1. HgS2O7 (space group P21/c): r2SCAN CV at 50 K 50 J/(mol K), CV at 100 K 85 J/(mol K), CV at 200 K 131 J/(mol K), CV at 298 K 163 J/(mol K), CV at 600 K 213 J/(mol K), CV at 1000 K 234 J/(mol K)
2. SrNiPuO6 (space group C2/c): r2SCAN+U CV at 50 K 32.4 J/(mol K), CV at 100 K 78.3 J/(mol K), CV at 200 K 144.0 J/(mol K), CV at 298 K 177.3 J/(mol K), CV at 600 K 210.6 J/(mol K), CV at 1000 K 218.7 J/(mol K)
3. NaCa3RuO6 (space group R-3c): r2SCAN CV at 50 K 24 J/(mol K), CV at 100 K 89 J/(mol K), CV at 200 K 179 J/(mol K), CV at 298 K 221 J/(mol K), CV at 600 K 258 J/(mol K), CV at 1000 K 268 J/(mol K)
4. Ag2HgSnSeS3 (space group Cm): r2SCAN+rVV10 CV at 50 K 85.6 J/(mol K), CV at 100 K 133.6 J/(mol K), CV at 200 K 175.2 J/(mol K), CV at 298 K 187.2 J/(mol K), CV at 600 K 196.0 J/(mol K), CV at 1000 K 198.4 J/(mol K)
5. Cs2Co3S4 (space group Ibam): r2SCAN CV at 50 K 77.4 J/(mol K), CV at 100 K 138.6 J/(mol K), CV at 200 K 192.6 J/(mol K), CV at 298 K 208.8 J/(mol K), CV at 600 K 220.5 J/(mol K), CV at 1000 K 223.2 J/(mol K)
6. ordered Mg0.5Hg0.5S (space group P-4m2): r2SCAN CV at 50 K 15.2 J/(mol K), CV at 100 K 27.4 J/(mol K), CV at 200 K 40.8 J/(mol K), CV at 298 K 45.4 J/(mol K), CV at 600 K 48.6 J/(mol K), CV at 1000 K 49.4 J/(mol K)
7. Ba3Al2P4 (space group Pnma): r2SCAN+rVV10 CV at 50 K 67.5 J/(mol K), CV at 100 K 128.7 J/(mol K), CV at 200 K 185.4 J/(mol K), CV at 298 K 204.3 J/(mol K), CV at 600 K 218.7 J/(mol K), CV at 1000 K 222.3 J/(mol K)
8. BaSrCa2Sb2O (space group I4mm): r2SCAN+rVV10 CV at 50 K 65.1 J/(mol K), CV at 100 K 120.4 J/(mol K), CV at 200 K 156.1 J/(mol K), CV at 298 K 165.2 J/(mol K), CV at 600 K 172.2 J/(mol K), CV at 1000 K 173.6 J/(mol K)
9. Ba3Sb2P (space group P-62m): r2SCAN+rVV10 CV at 50 K 81.0 J/(mol K), CV at 100 K 122.4 J/(mol K), CV at 200 K 141.0 J/(mol K), CV at 298 K 145.8 J/(mol K), CV at 600 K 148.8 J/(mol K), CV at 1000 K 149.4 J/(mol K)
10. Ba6Y2W3O18 (space group R-3m): r2SCAN CV at 50 K 154 J/(mol K), CV at 100 K 319 J/(mol K), CV at 200 K 499 J/(mol K), CV at 298 K 589 J/(mol K), CV at 600 K 682 J/(mol K), CV at 1000 K 708 J/(mol K)
11. SC16 GaAs: r2SCAN CV at 50 K 14.4 J/(mol K), CV at 100 K 30.8 J/(mol K), CV at 200 K 43.4 J/(mol K), CV at 298 K 46.8 J/(mol K), CV at 600 K 49.0 J/(mol K), CV at 1000 K 49.6 J/(mol K) [experiment: GaAs (zincblende, F-43m): heat capacity 50.6 J/(mol K) (300 K)]
12. PtAs2 (space group Pa-3): r2SCAN CV at 50 K 14.7 J/(mol K), CV at 100 K 41.4 J/(mol K), CV at 200 K 63.0 J/(mol K), CV at 298 K 69.0 J/(mol K), CV at 600 K 73.5 J/(mol K), CV at 1000 K 74.4 J/(mol K)